Simulation summary

crystal & symmetry & system & functional & result \\
\hline
triclinic C28H28Cl2Sn2 & P-1, No. 2 & 119Sn Mössbauer spectrum & r2SCAN+rVV10 & isomer shift against CaSnO3 or SnO2 (Sn) 1.47 mm/s; quadrupole splitting (Sn) -3.55 mm/s; field gradient Vzz (Sn) 42.6 ×10²¹ V/m²; field gradient's asymmetry (Sn) 0.14 \\
orthorhombic Au4In3Sn & Pmm2, No. 25 & 119Sn Mössbauer spectrum & DFT (r2SCAN) & isomer shift against CaSnO3 or SnO2 (Sn) 2.46 mm/s; quadrupole splitting (Sn) -0.45 mm/s; field gradient Vzz (Sn) 4.72 ×10²¹ V/m²; field gradient's asymmetry (Sn) 0.96 \\
ScPdAuSn & F-43m & 119Sn Mössbauer spectrum & DFT (r2SCAN) & isomer shift against CaSnO3 or SnO2 (Sn) 1.55 mm/s; quadrupole splitting (Sn) 0.00 mm/s \\
monoclinic Ca3Zn4Sn2 & C2/m, No. 12 & 119Sn Mössbauer spectrum & DFT (r2SCAN) & isomer shift against CaSnO3 or SnO2 (Sn) 1.82 mm/s; quadrupole splitting (Sn) -0.34 mm/s; field gradient Vzz (Sn) 4.03 ×10²¹ V/m²; field gradient's asymmetry (Sn) 0.25 \\
rhombohedral CaSn2I6 & R-3m, No. 166 & 119Sn Mössbauer spectrum & r2SCAN+rVV10 & isomer shift against CaSnO3 or SnO2 (Sn) 4.06 mm/s; quadrupole splitting (Sn) -0.06 mm/s; field gradient Vzz (Sn) 0.70 ×10²¹ V/m²; field gradient's asymmetry (Sn) 0.00 \\
Sr3SnS4 & I4/mmm & 119Sn Mössbauer spectrum & r2SCAN+rVV10 & isomer shift against CaSnO3 or SnO2 (Sn) 3.91 mm/s; quadrupole splitting (Sn) -0.16 mm/s; field gradient Vzz (Sn) 1.95 ×10²¹ V/m²; field gradient's asymmetry (Sn) 0.00 \\
hexagonal Ti5MnSn3 & P63/mcm, No. 193 & 119Sn Mössbauer spectrum & DFT (r2SCAN) & isomer shift against CaSnO3 or SnO2 (Sn) 1.72 mm/s; quadrupole splitting (Sn) 1.15 mm/s; field gradient Vzz (Sn) -13.6 ×10²¹ V/m² \\
tetragonal SrSnF4 & P4/nmm, No. 129 & 119Sn Mössbauer spectrum & r2SCAN+rVV10 & isomer shift against CaSnO3 or SnO2 (Sn) 3.12 mm/s; quadrupole splitting (Sn) 2.29 mm/s; field gradient Vzz (Sn) -27.7 ×10²¹ V/m²; field gradient's asymmetry (Sn) 0.00 \\
Mg7Sn & I4/mmm & 119Sn Mössbauer spectrum & DFT (r2SCAN) & isomer shift against CaSnO3 or SnO2 (Sn) 2.08 mm/s; quadrupole splitting (Sn) -0.29 mm/s; field gradient Vzz (Sn) 3.55 ×10²¹ V/m²; field gradient's asymmetry (Sn) 0.00 \\
orthorhombic Ga5Sn & Immm, No. 71 & 119Sn Mössbauer spectrum & DFT (r2SCAN) & isomer shift against CaSnO3 or SnO2 (Sn) 2.57 mm/s; quadrupole splitting (Sn) 1.04 mm/s; field gradient Vzz (Sn) -11.4 ×10²¹ V/m²; field gradient's asymmetry (Sn) 0.80 \\
Ca6Sn2Ge & P-62m & 119Sn Mössbauer spectrum & DFT (r2SCAN) & isomer shift against CaSnO3 or SnO2 (Sn) 1.81 mm/s; quadrupole splitting (Sn) -0.25 mm/s; field gradient Vzz (Sn) 3.04 ×10²¹ V/m²; field gradient's asymmetry (Sn) 0.00 \\
tetragonal LaTiSn & P4/nmm, No. 129 & 119Sn Mössbauer spectrum & DFT (r2SCAN) & isomer shift against CaSnO3 or SnO2 (Sn) 1.77 mm/s; field gradient's asymmetry (Sn) 0.00 \\
monoclinic CuSn(PO4)2 & P21/m, No. 11 & 119Sn Mössbauer spectrum & DFT (r2SCAN) & isomer shift against CaSnO3 or SnO2 (Sn) -0.08 mm/s; quadrupole splitting (Sn) -0.85 mm/s; field gradient Vzz (Sn) 10.0 ×10²¹ V/m²; field gradient's asymmetry (Sn) 0.41 \\
Ac2Au3Al4Sn & P-4m2 & 119Sn Mössbauer spectrum & DFT (r2SCAN) & isomer shift against CaSnO3 or SnO2 (Sn) 1.96 mm/s; quadrupole splitting (Sn) 1.58 mm/s; field gradient Vzz (Sn) -19.1 ×10²¹ V/m²; field gradient's asymmetry (Sn) 0.00 \\
orthorhombic Mg3Pd2Sn & Cmmm, No. 65 & 119Sn Mössbauer spectrum & DFT (r2SCAN) & isomer shift against CaSnO3 or SnO2 (Sn) 1.77 mm/s; quadrupole splitting (Sn) -0.90 mm/s; field gradient Vzz (Sn) 10.3 ×10²¹ V/m²; field gradient's asymmetry (Sn) 0.60 \\
VPd6Sn & P4/mmm & 119Sn Mössbauer spectrum & DFT (r2SCAN) & isomer shift against CaSnO3 or SnO2 (Sn) 1.71 mm/s; quadrupole splitting (Sn) -0.09 mm/s; field gradient Vzz (Sn) 1.04 ×10²¹ V/m²; field gradient's asymmetry (Sn) 0.00 \\
orthorhombic SrIn2SnBi2 & Pmc21, No. 26 & 119Sn Mössbauer spectrum & r2SCAN+rVV10 & isomer shift against CaSnO3 or SnO2 (Sn) 2.72 mm/s; quadrupole splitting (Sn) -0.55 mm/s; field gradient Vzz (Sn) 6.64 ×10²¹ V/m²; field gradient's asymmetry (Sn) 0.05 \\
monoclinic EuCu2Sn2 & C2/m, No. 12 & 119Sn Mössbauer spectrum & DFT (r2SCAN) & isomer shift against CaSnO3 or SnO2 (Sn) 1.90 mm/s; quadrupole splitting (Sn) -1.69 mm/s; field gradient Vzz (Sn) 18.2 ×10²¹ V/m²; field gradient's asymmetry (Sn) 0.88 \\